Calculations on Cr(110) on KBr(001) (rock salt structure) with r2SCAN+rVV10 yield a film–substrate separation of 2.71 Å. Calculations on Ir(001) on Hf-ended SrHfO3(010) (orthorhombic perovskite structure) with r2SCAN+rVV10 yield a film–substrate separation of 2.06 Å. With r2SCAN+rVV10, we obtain for a Pd (111)/BeAl2O4 (101) (olivine type) stack a film–substrate separation of 1.56 Å. With r2SCAN+rVV10, we obtain for Cu(111) on BeO(10−10) (wurtzite structure) a film–substrate separation of 2.31 Å. With r2SCAN+rVV10, we obtain for CuAu(101) on ZrSi2(111) (C49 structure) a film–substrate separation of 1.56 Å. With r2SCAN+rVV10, we obtain for Ni(001) on HfO2(−111) (baddeleyite structure) a film–substrate separation of 1.38 Å. Calculations on a Co (0001)/Si3N4 (10−10) (α-silicon nitride structure) stack with r2SCAN+rVV10 yield a film–substrate separation of 1.76 Å. Calculations on a Co (0001)/LiCl (110) (rock salt type) stack with r2SCAN+rVV10 yield a film–substrate separation of 2.37 Å. Calculations on Zn(0001) on CaWO4(001) (scheelite structure) with r2SCAN+rVV10 yield a film–substrate separation of 2.71 Å. With r2SCAN+rVV10, we obtain for a Cd (0001)/ZnWO4 (010) (wolframite type) stack a film–substrate separation of 2.66 Å. With r2SCAN+rVV10, we obtain for Ca(111) on TiSi(210) (FeB structure) a film–substrate separation of 2.20 Å. With r2SCAN+rVV10, we obtain for a W (110)/LiTaO3 (11−20) (lithium niobate type) stack a film–substrate separation of 1.43 Å.